r2SCAN+U run on triclinic BaSn2VF8 (space group P-1, triclinic) finished: single-crystal elastic constant C24 = 9.3 GPa, single-crystal elastic constant C25 = 0.2 GPa, single-crystal elastic constant C26 = -15.2 GPa, single-crystal elastic constant C34 = 0.9 GPa, single-crystal elastic constant C35 = -2.4 GPa, single-crystal elastic constant C36 = -11.5 GPa
r2SCAN run on NaLaZr2O6 (space group Pmc21) finished: calculated band gap E_g = 4.67 eV
r2SCAN+rVV10 run on (In2O3)0.625(HfO2)0.333(Ga2O3)0.042 glass (remark: a learned potential made the glass) finished: material density = 7.39 g cm⁻³
r2SCAN run on monoclinic Fe8Co2Si (space group C2/m, monoclinic), (112) face finished: work function Φ = 4.33 eV
r2SCAN run on FeB-type manganese monoboride finished: calculated band gap E_g = 0.00 eV; vs experimental value: band gap = 0 eV (a metal, no gap)
vdW-DF2 run on scheelite gadolinium lithium fluoride finished: volume per atom = 13.1 Å³ per atom
PBEsol run on orthorhombic Hf2TaWSi2 (space group Pmn2_1, orthorhombic) finished: DOS within ~0.4 eV of E_F = 0.270 states/eV per atom
r2SCAN run on orthorhombic WCoB (space group Pnma, orthorhombic), (100) face, B termination above Co finished: specific surface energy = 3.95 J m-2
HISS+SOC run on tetragonal titanium cobalt antimonide (TiCoSb) (space group P4/nmm, tetragonal) finished: volume per atom = 15.6 Å³ per atom
r2SCAN run on tetragonal Sn2GePb (space group I-42d, tetragonal), +0.75% uniaxial strain along [001] finished: calculated band gap E_g = 0.00 eV
r2SCAN run on MnTa4Se8 (space group F-43m) finished: Mn 3d orbital occupancy per atom = 5.3, DOS-weighted average of E − E_VBM over occupied Mn 3d states = -2.94 eV, Ta 5d orbital occupancy per atom = 3.8, DOS-weighted average of E − E_VBM over occupied Ta 5d states = -2.73 eV, Se 4p orbital occupancy per atom = 4.5, DOS-weighted average of E − E_VBM over occupied Se 4p states = -3.28 eV
r2SCAN run on Mg5Hg3 (space group P63/mcm) finished: ε_1 at 633 nm = -25, imaginary permittivity ε″ at 633 nm = 22
r2SCAN+rVV10 run on orthorhombic TeS7Br2 (space group Pnma, orthorhombic) finished: c-axis hole effective mass = 2.9 m_e, hole effective mass along b = 5.3 m_e, a-axis hole effective mass = 6.7 m_e
r2SCAN+rVV10 run on triclinic Gd6CoCl10 (space group P-1, triclinic), recoil-free γ-ray resonance absorption by gadolinium-155 finished: ⟨δ⟩ relative to the SmPd3 source = 0.52 mm/s
r2SCAN run on tetragonal MgTiPd (space group P4/nmm, tetragonal) finished: mean Bader basin volume V_Bader of Mg = 10.4 Å^3, mean Bader basin volume V_Bader of Pd = 27.7 Å^3
r2SCAN + SOC run on rhombohedral TeSe2 (space group R-3m, rhombohedral) (remark: The undoped crystal's own electrons and holes change the coefficient by 10 μV/K or more up to 10¹⁹ per cm³ at 300 K, up to 10²⁰ at 600 K and up to 10²⁰ at 900 K, and the second set's often at heavier doping and lower temperature too. Those values, of which some even have their sign reversed, hang on the gap, and on giving electrons and holes the same relaxation time. r2SCAN usually makes a gap too narrow. HSE06 gives these bands a gap of 0.21 eV) finished: 300 K intrinsic carrier concentration = 5.9e+17 per cm³, 600 K intrinsic carrier concentration = 5.8e+18 per cm³, 900 K intrinsic carrier concentration = 2e+19 per cm³
r2SCAN run on orthorhombic ordered Ba0.75Ca0.25O (space group Amm2, orthorhombic) finished: E above hull = 103 meV per atom, cohesive energy per atom = 5.22 eV per atom, D_calc = 5.34 g cm⁻³
r2SCAN run on rhombohedral ordered Sc0.6Al0.4N (space group R-3m, rhombohedral) (remark: doubtful) finished: phonon thermal conductivity along the c-axis at room temperature = 17.49 W m⁻¹ K⁻¹
r2SCAN run on monoclinic ZnGe14Si17 (space group Pm, monoclinic) finished: mean Bader charge on zinc atoms = 0.15 e, mean Bader charge on germanium atoms = -0.20 e, mean Bader charge on silicon atoms = 0.16 e
r2SCAN with HSE06 band edges run on SrSn(PO4)2 (space group C2/c), O vacancy, site 8f at 0.05 0.28 0.1, in the growth that favours it most (remark: further charges may be stable) finished: formation energy at the VBM for charge state +2 = -4.21 eV, formation energy at the VBM for charge state +1 = -0.88 eV, formation energy at the VBM for charge state 0 = 1.56 eV
PBEsol run on hexagonal Nb2MnFe3 (space group P6_3/mmc, hexagonal) finished: compression modulus = 244 GPa
r2SCAN run on hexagonal Mn5FeGe3 (space group P6_3/mcm, hexagonal) finished: modulus of rigidity (G) = 46 GPa, modulus of elasticity in tension = 119 GPa
r2SCAN+rVV10 with HSE06 band edges run on Bi2WO4(TeO3)2 (space group C2/c), N on O's site, site 8f at 0.22 -0.0 0.45 finished: ZPL energy for electron capture by the 0 charge state = 2.77 eV
r2SCAN+rVV10 run on SrSe2F10 (space group C2/c), (111) surface, ending in F over half a plane of F, F (out of SeF2), half a plane of F, half a plane of F, SeF (out of SeF2), half a plane of F, Se and Sr, from the bulk band edges finished: surface ionization energy = 9.38 eV